DFT results

[r2SCAN meta-GGA] FeCoRh2 in I-4m2: volume of the conventional unit cell = 104.2 Å³, number of formula units Z = 2
[r2SCAN meta-GGA] tetragonal ordered Sr0.5Ca0.5RuGe in P4mm: unit cell volume = 131.6 Å³, number of atoms in the cell = 6
[DFT (PBEsol)] orthorhombic AlGaAsSb in Pmm2: volume of the conventional unit cell = 103.2 Å³, number of formula units Z = 1
[r2SCAN meta-GGA] trigonal Al3GaMg4Na4H24 in P-31c: cell volume V = 787.7 Å³, number of formula units Z = 2
[PET-OMat-S (machine-learned potential)] orthorhombic InAgSeS in I212121: unit cell volume = 431.9 Å³, number of formula units Z = 4
[PET-OMat-S (machine-learned potential)] trigonal Ni2ScLaSi2 in P-3m1: unit cell volume = 105.8 Å³, number of atoms in the cell = 6
[PET-OMat-S (machine-learned potential)] trigonal Al2MoV3C2 in P3m1: volume of the unit cell (8 atoms) = 99.11 Å³
[r2SCAN meta-GGA] orthorhombic Pt10Zr7 in Cmce: unit cell volume = 1231 Å³, number of atoms in the cell = 68
[r2SCAN meta-GGA] orthorhombic FeLu2C4 in Ibam: unit cell volume (Z = 4) = 336.3 Å³
[DFT (PBEsol)] monoclinic SnHgPb2Te4 in P2/m: volume of the conventional unit cell (8 atoms) = 249.3 Å³
[DFT (PBEsol)] monoclinic AgAs2 in P21/c: volume of the unit cell = 265.6 Å³, number of formula units Z = 4
[DFT (PBEsol)] monoclinic SnGeSi4O12 in C2: unit cell volume (36 atoms) = 492.2 Å³